{"formula": "tetragonal TiNbN", "sg": "P4/nmm", "xc": "vdW-DF3-opt2", "unit-cell volume [Å³]": 75.97, "number of formula units Z": 2}
{"formula": "monoclinic MnPt5", "sg": "C2/m", "xc": "PBEsol", "remark": "not the ground state", "unit-cell volume [Å³]": 176.9, "number of formula units Z": 2}
{"formula": "cubic TiTaMnIr", "sg": "F-43m", "xc": "r2SCAN", "unit-cell volume (16 atoms) [Å³]": 236.8}
{"formula": "orthorhombic Al2PAs", "sg": "Pmc2_1", "xc": "r2SCAN", "unit-cell volume [Å³]": 173.1, "number of formula units Z": 2}
{"formula": "monoclinic CuV2Se6", "sg": "C2/m", "xc": "rev-vdW-DF2", "unit-cell volume (18 atoms) [Å³]": 360.9, "volume per atom [Å³]": 20.05}
{"formula": "hexagonal LaPdGe", "sg": "P6_3/mmc", "xc": "PBE", "unit-cell volume [Å³]": 140.0, "number of formula units Z": 2}
{"formula": "tetragonal NbRuRhAl", "sg": "P4mm", "xc": "PBEsol", "unit-cell volume (Z = 1) [Å³]": 57.38, "volume per atom [Å³]": 14.35}
{"formula": "tetragonal CaZnGa3", "sg": "I4mm", "xc": "r2SCAN", "unit-cell volume (Z = 2) [Å³]": 190.9}
{"formula": "orthorhombic CsCu2I3", "sg": "Cmcm", "xc": "LAK", "unit-cell volume (24 atoms) [Å³]": 881.8}
{"formula": "Ca3Y3P3Te2S", "sg": "Cm", "xc": "HSE06", "unit-cell volume (24 atoms) [Å³]": 624.1}
{"formula": "orthorhombic RbAlS2", "sg": "Ama2", "xc": "r2SCAN", "unit-cell volume [Å³]": 508.1, "number of atoms in the cell": 16}
{"formula": "tetragonal rhodium dioxide", "sg": "P4_2/mnm", "xc": "PET-MAD-S 1.6 (machine-learned potential)", "unit-cell volume [Å³]": 62.27, "number of formula units Z": 2, "volume per atom [Å³]": 10.38}
{"formula": "cubic Cs2RbBiF6", "sg": "Fm-3m", "xc": "PBEsol", "unit-cell volume [Å³]": 956.4, "number of formula units Z": 4, "volume per atom [Å³]": 23.91}
{"formula": "orthorhombic V9Ti2Re", "sg": "Cmmm", "xc": "r2SCAN", "unit-cell volume (24 atoms) [Å³]": 333.8}
{"formula": "triclinic IrGeTe4", "sg": "P-1", "xc": "HSE06", "unit-cell volume [Å³]": 155.8, "number of atoms in the cell": 6}
{"formula": "Mn2FeGaAl2", "sg": "Amm2", "xc": "r2SCAN", "unit-cell volume [Å³]": 162.8, "number of atoms in the cell": 12}
{"formula": "triclinic Gd2ZnPo2O6(SO4)2", "sg": "P-1", "xc": "r2SCAN", "unit-cell volume (21 atoms) [Å³]": 289.4, "volume per atom [Å³]": 13.78}
{"formula": "ZnAl4As4Se", "sg": "Pmn21", "xc": "r2SCAN", "unit-cell volume (Z = 2) [Å³]": 456.8}
{"formula": "BiMn2O5", "sg": "Pbam", "xc": "PBE+U", "unit-cell volume (32 atoms) [Å³]": 389.8, "volume per atom [Å³]": 12.18}
{"formula": "cubic Li3TlTiSe4", "sg": "P-43m", "xc": "r2SCAN+rVV10", "unit-cell volume [Å³]": 252.2, "number of formula units Z": 1, "volume per atom [Å³]": 28.02}
{"formula": "tetragonal SrNiGeN", "sg": "P4/nmm", "xc": "PBEsol", "unit-cell volume [Å³]": 128.3, "number of formula units Z": 2, "volume per atom [Å³]": 16.04}
{"formula": "tetragonal Ag2PbBr4", "sg": "I4/mmm", "xc": "r2SCAN", "unit-cell volume (14 atoms) [Å³]": 409.1, "volume per atom [Å³]": 29.22}
{"formula": "cubic ZrRuCoGe", "sg": "F-43m", "xc": "PBEsol", "unit-cell volume (Z = 4) [Å³]": 229.4}
{"formula": "CsCeCdSe3", "sg": "Cmcm", "xc": "r2SCANh", "unit-cell volume (Z = 4) [Å³]": 817.2}
{"formula": "tetragonal YHfIr2", "sg": "P4/mmm", "xc": "PBEsol", "unit-cell volume [Å³]": 73.03, "number of formula units Z": 1}
{"formula": "cubic TmPdSb", "sg": "F-43m", "xc": "PBE", "unit-cell volume [Å³]": 280.3, "number of formula units Z": 4}
{"formula": "fcc elemental silver", "xc": "r2SCAN", "unit-cell volume [Å³]": 69.22, "number of atoms in the cell": 4}
{"formula": "MnPS3", "sg": "C2/m", "xc": "PBEsol", "unit-cell volume (20 atoms) [Å³]": 403.4}
{"formula": "tetragonal NaInS", "sg": "P4/nmm", "xc": "r2SCAN", "unit-cell volume (6 atoms) [Å³]": 148.1}
{"formula": "orthorhombic BaScMnO4", "sg": "Pnma", "xc": "PBE+U", "unit-cell volume [Å³]": 495.9, "number of atoms in the cell": 28}
{"formula": "monoclinic Ca2BiF", "sg": "P2_1/c", "xc": "r2SCAN+rVV10", "unit-cell volume [Å³]": 415.0, "number of atoms in the cell": 16}
{"formula": "trigonal zirconium phosphite", "sg": "P-3", "xc": "r2SCAN+rVV10", "unit-cell volume [Å³]": 135.3, "number of atoms in the cell": 11, "volume per atom [Å³]": 12.30}